We ran DFT-r2SCAN on Pd3Zn in Pm-3m (-1.5% biaxial strain in the (001) plane) and found that its lowest optical phonon at the zone centre (negative if imaginary) is 129.4 cm⁻¹.
When LuMoO4Cl in P-1 is calculated with HSE06+BSE (remark: doubtful), the binding energy of the lowest direct exciton is 1.046 eV and the refractive index at 589 nm with excitons is 2.072.
When GdYBr6 in C2 is calculated with r2SCAN+rVV10 shifted to the HSE06 gap, the onset of direct absorption at 1 per μm is 4.87 eV, the theoretical onset above band gap is 0.23 eV, the onset of direct absorption at 10 per μm is 5.73 eV, the direct absorption at 589 nm is 0.00 per μm and the efficiency of an ideal solar cell 0.5 μm thick by direct absorption is 0.0 %.
We ran DFT-r2SCAN on NiZrS2 in Pnma and found that its nearest neighbours (Ni–S) is 2.22 Å and its nearest neighbours (Zr–S) is 2.54 Å.